CdSe [P63mc], Ni on Cd's site, site 2a at 0 0 0, in the growth that favours it most | r2SCAN+rVV10 with HSE06 band edges | defect formation energy of the +2 charge state for E$_{F}$ at the valence band edge 1.18 eV | defect formation energy of the +1 charge state for E$_{F}$ at the valence band edge 0.44 eV | defect formation energy of the 0 charge state for E$_{F}$ at the valence band edge 0.63 eV | defect formation energy of the -1 charge state for E$_{F}$ at the valence band edge 2.33 eV
MgHgSn2As4 [I-4], C on As's site, in the growth that favours it most | r2SCAN+rVV10 with HSE06 band edges | defect formation energy of the 0 charge state for E$_{F}$ at the valence band edge 3.34 eV | defect formation energy of the -1 charge state for E$_{F}$ at the valence band edge 3.35 eV
Ag$_{3}$AuSeS [I2$_{1}$3], silver vacancy (V$_{\mathrm{Ag}}$), 12b (0.86 0 0.25), allowed μ$_{i}$ giving the lowest defect E$_{form}$ | r2SCAN with HSE06 band edges | defect formation energy of the 0 charge state for E$_{F}$ at the valence band edge 0.67 eV | defect formation energy of the -1 charge state for E$_{F}$ at the valence band edge 0.70 eV
lithium aluminum nitride [Ia-3], interstitial lithium (Li$_{\mathrm{i}}$), in the growth limit that most favours this defect | r2SCAN with HSE06 band edges | defect formation energy of the +1 charge state for E$_{F}$ at the valence band edge -1.07 eV | defect formation energy of the 0 charge state for E$_{F}$ at the valence band edge 3.01 eV
NaSn$_{2}$(PO$_{4}$)$_{3}$ [R-3c], magnesium substituting for sodium (Mg$_{\mathrm{Na}}$), in the growth limit that most favours this defect | r2SCAN with HSE06 band edges | defect formation energy of the +1 charge state for E$_{F}$ at the valence band edge -2.12 eV | defect formation energy of the 0 charge state for E$_{F}$ at the valence band edge 2.32 eV | defect formation energy of the -1 charge state for E$_{F}$ at the valence band edge 5.88 eV
RbKS [Pnma], potassium vacancy (V$_{\mathrm{K}}$), in the growth limit that most favours this defect | r2SCAN+rVV10 with HSE06 band edges (remark: further charges may be stable) | defect formation energy of the 0 charge state for E$_{F}$ at the valence band edge 0.98 eV | defect formation energy of the -1 charge state for E$_{F}$ at the valence band edge 1.94 eV
MgScGaO$_{4}$ [Imma], fluorine substituting for oxygen (F$_{\mathrm{O}}$), Wyckoff position 8h (0, 0.01, 0.25), at the chemical potential limit most favourable to the defect | r2SCAN with HSE06 band edges (remark: further charges may be stable) | defect formation energy of the +1 charge state for E$_{F}$ at the valence band edge -2.66 eV | defect formation energy of the -1 charge state for E$_{F}$ at the valence band edge 6.65 eV
Ba$_{3}$Sn$_{2}$O$_{7}$ [I4/mmm], nitrogen substituting for oxygen (N$_{\mathrm{O}}$), 8g (0, 0.5, 0.1), in the defect's most favourable growth limit | r2SCAN with HSE06 band edges | defect formation energy of the +1 charge state for E$_{F}$ at the valence band edge 1.66 eV | defect formation energy of the 0 charge state for E$_{F}$ at the valence band edge 2.90 eV | defect formation energy of the -1 charge state for E$_{F}$ at the valence band edge 5.23 eV
InSbS$_{3}$ [Pnma], indium vacancy (V$_{\mathrm{In}}$), in the growth limit that most favours this defect | r2SCAN+rVV10 with HSE06 band edges (remark: further charges may be stable) | defect formation energy of the -3 charge state for E$_{F}$ at the valence band edge 4.98 eV
thenardite-type silver sulphate, oxygen vacancy (V$_{\mathrm{O}}$), in the growth limit that most favours this defect | r2SCAN with HSE06 band edges (remark: further charges may be stable) | defect formation energy of the 0 charge state for E$_{F}$ at the valence band edge 1.25 eV
Cu2ZnSiS4 [Pc], Co on Zn's site, in the growth that favours it most | r2SCAN with HSE06 band edges (remark: Its formation energy is below zero at every Fermi level, so either the crystal takes up this defect in bulk, or a competing phase that would limit it isn't listed) | defect formation energy of the +1 charge state for E$_{F}$ at the valence band edge 0.48 eV | defect formation energy of the 0 charge state for E$_{F}$ at the valence band edge -0.13 eV | defect formation energy of the -1 charge state for E$_{F}$ at the valence band edge 1.82 eV | defect formation energy of the -2 charge state for E$_{F}$ at the valence band edge 5.10 eV | defect formation energy of the -3 charge state for E$_{F}$ at the valence band edge 8.61 eV
rhombohedral Al4C3, Pr on Al's site, site 6c at 0 0 0.29, in the growth that favours it most | r2SCAN with HSE06 band edges | defect formation energy of the +1 charge state for E$_{F}$ at the valence band edge 2.62 eV | defect formation energy of the 0 charge state for E$_{F}$ at the valence band edge 3.00 eV | defect formation energy of the -1 charge state for E$_{F}$ at the valence band edge 5.34 eV | defect formation energy of the -2 charge state for E$_{F}$ at the valence band edge 8.08 eV